{"formula": "PrMn4Al8", "sg": "I4/mmm", "case": "(110) surface, ending in half a plane of PrMn2 over 2 Al", "xc": "r2SCAN", "remark": "4f moments left out", "local magnetic moment of the topmost Mn atoms [μB]": 3.88}
{"formula": "MnSnSb (111)", "sg": "Fmmm, no. 69", "case": "Sn termination above Mn", "xc": "r2SCAN", "local magnetic moment of the topmost Mn atoms [μB]": 3.94}
{"formula": "Magnéli phase Ti6O11", "sg": "P-1", "case": "(010) surface, ending in O over TiO", "xc": "r2SCAN+U", "local magnetic moment of the topmost Ti atoms [μB]": 0.01}
{"formula": "L12 Fe3Ge (110)", "case": "half a layer of Fe termination above FeGe", "xc": "r2SCAN", "local magnetic moment of the topmost Fe atoms [μB]": 2.95}
{"formula": "Gd6FeBi2", "sg": "P-62m", "case": "(10-10) surface, ending in Gd over Bi", "xc": "r2SCAN+rVV10", "local magnetic moment of the topmost Gd atoms [μB]": 7.49, "local magnetic moment of the topmost Fe atoms [μB]": 2.80}
{"formula": "Cu2RuO5 (11-1)", "sg": "C2/m, no. 12", "case": "O termination above half a layer of Cu and O", "xc": "r2SCAN", "local magnetic moment of the topmost Cu atoms [μB]": 0.19}
{"formula": "CoB4O7 (110)", "sg": "Cmcm, no. 63", "case": "BO termination above 3 O", "xc": "r2SCAN+U", "local magnetic moment of the topmost Co atoms [μB]": 2.58}
{"formula": "VFeP (210)", "sg": "Pnma, no. 62", "case": "P termination above V", "xc": "r2SCAN", "local magnetic moment of the topmost V atoms [μB]": 0.95}
{"formula": "C15 LuFe2", "sg": "Fd-3m", "case": "(100) surface, ending in half a plane of Fe over Lu", "xc": "r2SCAN", "local magnetic moment of the topmost Fe atoms [μB]": 2.85, "local magnetic moment of the topmost Lu atoms [μB]": 0.31}
{"formula": "MnRuO4 (110)", "sg": "I41md, no. 109", "case": "2 O termination above MnRu", "xc": "r2SCAN", "local magnetic moment of the topmost Mn atoms [μB]": 3.14, "local magnetic moment of the topmost Ru atoms [μB]": 1.36}
{"formula": "NiAs-type MnSb", "sg": "P63/mmc", "case": "(0001) surface, ending in half a plane of Mn over Sb", "xc": "r2SCAN", "local magnetic moment of the topmost Mn atoms [μB]": 4.20}
{"formula": "Fe4O(PO4)2 (001)", "sg": "P21/c, no. 14", "case": "O termination above half a layer of Fe2O6 and FeP", "xc": "r2SCAN+U", "local magnetic moment of the topmost Fe atoms [μB]": 3.43}
{"formula": "VRh", "sg": "Cmmm", "case": "(010) surface, ending in Rh over 2 V", "xc": "r2SCAN", "local magnetic moment of the topmost V atoms [μB]": 1.17}
{"formula": "brannerite-type MnV2O6 (10-1)", "case": "O termination above O and VO", "xc": "r2SCAN+U", "local magnetic moment of the topmost Mn atoms [μB]": 4.13}
{"formula": "CoIn2 (001)", "sg": "P-1, no. 2", "case": "In termination above CoIn2", "xc": "r2SCAN", "local magnetic moment of the topmost Co atoms [μB]": 1.37}
{"formula": "Mn2O(BO3)", "sg": "P21/c, no. 14", "case": "(10-1) surface, Mn2O3B termination above O", "xc": "r2SCAN+U", "local magnetic moment of the topmost Mn atoms [μB]": 4.00}
{"formula": "cubic perovskite SrFeO3", "sg": "Pm-3m", "case": "(210) surface, ending in half a plane of SrO over FeO2", "xc": "r2SCAN", "local magnetic moment of the topmost Fe atoms [μB]": 2.99}
{"formula": "MnRhSi", "sg": "Pnma", "case": "(101) surface, ending in MnSi over Mn", "xc": "r2SCAN", "local magnetic moment of the topmost Mn atoms [μB]": 3.88}
{"formula": "CaMnSi2O6 (110)", "sg": "C2/c, no. 15", "case": "O termination above Mn", "xc": "r2SCAN+U", "local magnetic moment of the topmost Mn atoms [μB]": 4.02}
{"formula": "murchisite (Cr5S6)", "sg": "P-31c, no. 163", "case": "(10-10) surface, Cr3S4 termination above Cr4S4", "xc": "r2SCAN", "local magnetic moment of the topmost Cr atoms [μB]": 3.14}
{"formula": "CoNiSi", "sg": "Pnma", "case": "(013) surface, ending in CoNiSi over CoNiSi", "xc": "r2SCAN", "local magnetic moment of the topmost Co atoms [μB]": 1.69}
{"formula": "MnGa2Se4 (110)", "sg": "P-42m, no. 111", "case": "half a layer of MnSe2 termination above Se", "xc": "r2SCAN+rVV10", "local magnetic moment of the topmost Mn atoms [μB]": 4.22}
{"formula": "Sr2Cu(PO4)2 (001)", "sg": "C2/m, no. 12", "case": "O termination above O and Sr", "xc": "r2SCAN", "local magnetic moment of the topmost Cu atoms [μB]": 0.68}
{"formula": "GdNi3 (0001)", "sg": "R-3m, no. 166", "case": "half a layer of Ni termination above Gd", "xc": "r2SCAN", "local magnetic moment of the topmost Gd atoms [μB]": 7.17, "local magnetic moment of the topmost Ni atoms [μB]": 0.35}
{"formula": "Sr4Mn3O10 (010)", "sg": "Cmce, no. 64", "case": "O termination above Sr and Mn", "xc": "r2SCAN+U", "local magnetic moment of the topmost Mn atoms [μB]": 2.44}
{"formula": "CuCd2(PO4)2 (001)", "sg": "P-1, no. 2", "case": "O termination above O and Cd", "xc": "r2SCAN", "local magnetic moment of the topmost Cu atoms [μB]": 0.69}
{"formula": "L10 MnAl (100)", "case": "half a layer of Mn termination above Al", "xc": "r2SCAN", "local magnetic moment of the topmost Mn atoms [μB]": 3.95}
{"formula": "Zr6FeZn2 (10-10)", "sg": "P-62m, no. 189", "case": "Zr termination above Zn", "xc": "r2SCAN", "local magnetic moment of the topmost Fe atoms [μB]": 1.25}
{"formula": "Y2V2O7 (010)", "sg": "P-1, no. 2", "case": "O termination above O and YV", "xc": "r2SCAN+U", "local magnetic moment of the topmost V atoms [μB]": 1.30}
{"formula": "O3-type NaCrO2 (10-14)", "case": "O termination above NaCr", "xc": "r2SCAN+U", "local magnetic moment of the topmost Cr atoms [μB]": 2.36}
{"formula": "CaMoO3", "sg": "P21/c", "case": "(010) surface, ending in 2 O over O", "xc": "r2SCAN+U", "local magnetic moment of the topmost Mo atoms [μB]": 0.87}
{"formula": "Y4CrOS6", "sg": "Pmn21", "case": "(010) surface, ending in 2 S over Y and YO", "xc": "r2SCAN", "local magnetic moment of the topmost Cr atoms [μB]": 3.20}